First-principles data

When C16 Zr2Ni (space group I4/mcm) is calculated with DFT (PBEsol), the resistivity of a square wire of width 8 nm at room temperature is 79.4 uOhm cm.